Calculated properties

crystal	space group	functional	result
elpasolite Cs2F6GdNa	-	PBE+U	cell volume V 796.0 Å³; number of formula units Z 4
F6Li2RbY	Pmma, orthorhombic	r2SCAN	volume of the conventional unit cell (20 atoms) 252.0 Å³
CsAlO2	Fd-3m	PET-MAD-S 1.6 (machine-learned potential)	cell volume V 535.7 Å³; number of atoms in the cell 32; volume per atom 16.74 Å³
LiNi2Si	Fm-3m, cubic	r2SCAN	volume of the unit cell 165.7 Å³; number of atoms in the cell 16